DFT results

r²SCAN run on Ta₃RhBe₈ (P3m1) finished: real dielectric function ε_1(633 nm) = -0.53, imaginary part of the dielectric function at 633 nm = 24
r²SCAN run on Sr₂CuAg₂ (C2/m) finished: real dielectric function ε_1(633 nm) = -7.1, imaginary part of the dielectric function at 633 nm = 9.7
r²SCAN run on Ti3ZnN (Cmcm) finished: real dielectric function ε_1(633 nm) = -0.14, imaginary part of the dielectric function at 633 nm = 21
r²SCAN+rVV10 run on La2Co3 (P-3m1) finished: real dielectric function ε_1(633 nm) = 3.7, imaginary part of the dielectric function at 633 nm = 24
r²SCAN run on Ba₂MgAu₆Si (R3̄m) finished: real dielectric function ε_1(633 nm) = -5.7, imaginary part of the dielectric function at 633 nm = 11
r²SCAN run on LaYIrGe₂ (C2/m) finished: real dielectric function ε_1(633 nm) = 4.0, imaginary part of the dielectric function at 633 nm = 16
r²SCAN run on TaW3 (Immm) finished: real dielectric function ε_1(633 nm) = -2.4, imaginary part of the dielectric function at 633 nm = 24
r²SCAN run on ScMgCu₂ (Fm3̄m) finished: real dielectric function ε_1(633 nm) = -6.5, imaginary part of the dielectric function at 633 nm = 5.3
r²SCAN run on ScCoPtAl (F4̄3m) finished: real dielectric function ε_1(633 nm) = 3.0, imaginary part of the dielectric function at 633 nm = 17
r²SCAN run on La₃Cu₂Zn₉ (Immm) finished: real dielectric function ε_1(633 nm) = -8.9, imaginary part of the dielectric function at 633 nm = 20
r²SCAN run on K₃Pd₃P₂ (R3̄m) finished: real dielectric function ε_1(633 nm) = 1.8, imaginary part of the dielectric function at 633 nm = 3.7
r²SCAN run on SrRhPdAl₅ (Imm2) finished: real dielectric function ε_1(633 nm) = -7.3, imaginary part of the dielectric function at 633 nm = 12
r²SCAN run on Y2CuAl2 (C2/m) finished: real dielectric function ε_1(633 nm) = -4.9, imaginary part of the dielectric function at 633 nm = 14
r²SCAN+rVV10 run on Sn₃BiAs₄ (Cmmm) finished: real dielectric function ε_1(633 nm) = -31, imaginary part of the dielectric function at 633 nm = 38
r²SCAN run on YbPt (Pnma) finished: real dielectric function ε_1(633 nm) = 1.8, imaginary part of the dielectric function at 633 nm = 21
r²SCAN run on Ti₂Ga₂Al (Cmc2₁) finished: real dielectric function ε_1(633 nm) = 1.5, imaginary part of the dielectric function at 633 nm = 19
r²SCAN run on Ba₂NiAu (Amm2) finished: real dielectric function ε_1(633 nm) = -0.38, imaginary part of the dielectric function at 633 nm = 15
r²SCAN run on Ag₃Bi₂SnSe₆ (C2/m) finished: real dielectric function ε_1(633 nm) = 25, imaginary part of the dielectric function at 633 nm = 13
r²SCAN run on SrLa₂Cu₂ (P4/mbm) finished: real dielectric function ε_1(633 nm) = -5.9, imaginary part of the dielectric function at 633 nm = 13
r²SCAN run on Co₂Ni₃ (R3̄m) finished: real dielectric function ε_1(633 nm) = -11, imaginary part of the dielectric function at 633 nm = 21
r²SCAN+rVV10 run on Tl₂Se (P3̄m1) finished: real dielectric function ε_1(633 nm) = 19, imaginary part of the dielectric function at 633 nm = 11
r²SCAN run on Fe₃Au₂ (I4/mmm) finished: real dielectric function ε_1(633 nm) = -9.2, imaginary part of the dielectric function at 633 nm = 15
r²SCAN run on Zr₅Ru₄Au (P4/mmm) finished: real dielectric function ε_1(633 nm) = 1.9, imaginary part of the dielectric function at 633 nm = 20
r²SCAN+rVV10 run on Cd₂PbAs₂ (P3̄m1) finished: real dielectric function ε_1(633 nm) = 13, imaginary part of the dielectric function at 633 nm = 24